Computed values

Crystal, Symmetry, Method, Result
Sc9Al3O2, P-3m1, MACE-MPA-0 (machine-learned potential), cell volume V (Z = 1) 258.3 Å³
Nd8O9Se3, P21/m, DFT-r2SCAN, volume of the conventional unit cell 773.6 Å³; number of atoms in the cell 40
Y2SbTe, "R-3m, No. 166", DFT-r2SCAN, "unit cell volume (hexagonal axes, 12 atoms) 356.8 Å³"
InGaN2, "I-42d, No. 122", PET-MAD-S 1.6+D3(BJ) (machine-learned potential), conventional cell volume 211.2 Å³; number of formula units Z 4
LaAlBr6, "P-1, No. 2", DFT-r2SCAN, unit cell volume 625.8 Å³; number of atoms in the cell 16; volume per atom 39.11 Å³
TiTaWMo, "Cmm2, No. 35", SevenNet-l3i5 (machine-learned potential), cell volume (Z = 2) 132.3 Å³
NaSi6N4, "Cc, No. 9", DFT-r2SCAN, unit cell volume 1219 Å³; number of formula units Z 8
Th2PaO6, "P-3m1, No. 164", DFT-HSE06, unit cell volume (9 atoms) 128.4 Å³; volume per atom 14.27 Å³
ordered ScGa0.5Al0.5O3, "Cm, No. 8", SevenNet-l3i5+D3(BJ) (machine-learned potential), cell volume V (20 atoms) 221.4 Å³
Sc2Se, "I4/mmm, No. 139", DFT-PBEsol, unit cell volume (Z = 4) 225.0 Å³
RbCd2BO3Br2, "R32, No. 155", optB86b-vdW, unit-cell volume (hexagonal axes) 735.4 Å³; number of formula units Z 3; volume per atom 27.24 Å³
Nb2IrS6, "C2/m, No. 12", r2SCAN+rVV10, conventional cell volume (Z = 2) 352.3 Å³